ReNi7 (Fm-3m, No. 225) by PBEsol+DMFT -> largest lasting moment of a d shell in the paramagnet 0.471 μB, largest instantaneous moment of a d shell 1.046 μB, mass enhancement of the quasiparticles 1.657
ε-TiO by PBEsol+DMFT -> largest lasting moment of a d shell in the paramagnet 0.083 μB, largest instantaneous moment of a d shell 1.474 μB, mass enhancement of the quasiparticles 1.220
LaNiO3 (R-3c) by PBEsol+DMFT -> largest lasting moment of a d shell in the paramagnet 0.549 μB, largest instantaneous moment of a d shell 1.345 μB, mass enhancement of the quasiparticles 2.653
CaTi2In4 (I4/mmm, No. 139) by PBEsol+DMFT -> largest lasting moment of a d shell in the paramagnet 0.494 μB, largest instantaneous moment of a d shell 1.740 μB, mass enhancement of the quasiparticles 1.347